{"formula": "W2MoReS8", "sg": "Pmm2", "xc": "GFN1-xTB (tight binding)", "remark": "doubtful: it relaxed to a cell whose proportions differ from the given one's by over 8%", "cell volume (Z = 1) [Å³]": 207.0}
{"formula": "Hg3S2Te", "sg": "P3m1", "xc": "Stillinger-Weber (force field)", "volume of the conventional unit cell (Z = 1) [Å³]": 165.5}
{"formula": "Ge2BiSb3Se8", "sg": "Cm", "xc": "PET-OMat-S (machine-learned potential)", "conventional cell volume [Å³]": 816.8, "number of atoms in the cell": 28}
{"formula": "KIn2Sn2Cl7", "sg": "Imm2", "xc": "r²SCAN+rVV10", "unit cell volume [Å³]": 778.6, "number of formula units Z": 2}
{"formula": "NbW2ReS8", "sg": "Pmm2", "xc": "GFN1-xTB (tight binding)", "remark": "doubtful: it relaxed to a cell whose proportions differ from the given one's by over 8%", "cell volume (Z = 1) [Å³]": 200.1, "volume per atom [Å³]": 16.68}
{"formula": "Sc5Mg2Cu2Ag", "sg": "P4/mbm", "xc": "DFT (r2SCAN)", "unit cell volume [Å³]": 419.4, "number of formula units Z": 2}
{"formula": "Cd3Hg3SSe5", "sg": "P3m1", "xc": "PBE+D3", "unit-cell volume [Å³]": 341.3, "number of formula units Z": 1, "volume per atom [Å³]": 28.44}
{"formula": "Sc3O5", "sg": "P-6m2", "xc": "DFT (r2SCAN)", "unit cell volume [Å³]": 99.68, "number of formula units Z": 1}
{"formula": "FeTa2S6", "sg": "Cm", "xc": "r²SCAN+rVV10", "conventional cell volume (18 atoms) [Å³]": 330.7, "volume per atom [Å³]": 18.37}
{"formula": "Pt2LiB", "sg": "P-3m1", "xc": "mBEEF", "volume of the conventional unit cell (4 atoms) [Å³]": 52.13}
{"formula": "Ni3Rh5Pt", "sg": "Cmmm", "xc": "DFT (r2SCAN)", "cell volume V (Z = 4) [Å³]": 466.9}
{"formula": "CsCl-type lithium auride", "xc": "MACE-MPA-0 (machine-learned potential)", "unit cell volume [Å³]": 30.77, "number of formula units Z": 1}
{"formula": "bismuth chromite", "sg": "Pnma", "xc": "PBE+U", "cell volume V (20 atoms) [Å³]": 242.8}
{"formula": "Hg4CdSeTe4", "sg": "I-4", "xc": "Stillinger-Weber (force field)", "unit cell volume [Å³]": 651.5, "number of formula units Z": 2, "volume per atom [Å³]": 32.58}
{"formula": "CaAgAs", "sg": "F-43m", "xc": "DFT (r2SCAN)", "unit cell volume (12 atoms) [Å³]": 278.7}
{"formula": "indium monosulfide", "sg": "P-6m2", "xc": "PET-OMAD-S+D3(BJ) (machine-learned potential)", "volume of the conventional unit cell [Å³]": 196.3, "number of atoms in the cell": 8}
{"formula": "CsScHf3N5", "sg": "R3m", "xc": "r²SCAN+rVV10", "cell volume V (hexagonal axes, Z = 3) [Å³]": 407.4}
{"formula": "Mg2STe", "sg": "P3m1", "xc": "DFT-PBE", "unit-cell volume [Å³]": 113.2, "number of formula units Z": 1}
{"formula": "Au3POSe3", "sg": "Cm", "xc": "SevenNet-0 (machine-learned potential)", "volume of the unit cell (16 atoms) [Å³]": 415.4}
{"formula": "Ca2PI", "sg": "R-3m", "xc": "CHGNet 0.3.0 (machine-learned potential)", "unit cell volume (hexagonal axes, 12 atoms) [Å³]": 362.1, "volume per atom [Å³]": 30.17}
{"formula": "Au5Zn", "sg": "P2/m", "xc": "PET-MAD-S 1.6 (machine-learned potential)", "unit cell volume [Å³]": 102.9, "number of atoms in the cell": 6}
{"formula": "YAlO2S", "sg": "P4mm", "xc": "DFT (LDA)", "cell volume [Å³]": 70.25, "number of atoms in the cell": 5}
{"formula": "Cd2Zn2S3Te", "sg": "P3m1", "xc": "PET-OMAD-S (machine-learned potential)", "unit cell volume [Å³]": 191.3, "number of formula units Z": 1}
{"formula": "Rh4Zn3Al", "sg": "I4/mmm", "xc": "DFT (r2SCAN)", "unit cell volume [Å³]": 212.0, "number of atoms in the cell": 16, "volume per atom [Å³]": 13.25}
{"formula": "Ti8V4PdAu3", "sg": "Cm", "xc": "DFT-PBEsol", "unit cell volume [Å³]": 484.1, "number of atoms in the cell": 32}
{"formula": "Hf2TiGeO8", "sg": "P2", "xc": "DFT-PBEsol", "cell volume (12 atoms) [Å³]": 148.2}
{"formula": "Zr3Rh2NiGa3", "sg": "P-62m", "xc": "PET-OMat-S (machine-learned potential)", "cell volume V (Z = 1) [Å³]": 150.9}
{"formula": "MgB2O4", "sg": "I4/m", "xc": "DFT-PBEsol", "cell volume (14 atoms) [Å³]": 132.4}
{"formula": "MnFeSc2O6", "sg": "Pc", "xc": "DFT (r2SCAN)", "cell volume V [Å³]": 216.4, "number of formula units Z": 2}
{"formula": "YbCuSb", "sg": "P6_3/mmc", "xc": "DFT (r2SCAN)", "volume of the conventional unit cell (6 atoms) [Å³]": 133.9}
{"formula": "CrB-type SrSi", "sg": "Cmcm", "xc": "DFT-PBE", "conventional cell volume [Å³]": 222.1, "number of atoms in the cell": 8}
{"formula": "HfZrMoN2", "sg": "R3m", "xc": "DFT-PBEsol", "volume of the conventional unit cell (hexagonal axes, Z = 3) [Å³]": 191.8}